| Crystal | Space group | Method | Conventional cell volume (8 atoms) [Å³] | Volume per atom [Å³] |
|---|---|---|---|---|
| Co2NiCu | C2/m, #12 | PET-OMat-S (machine-learned potential) | 88.47 | 11.06 |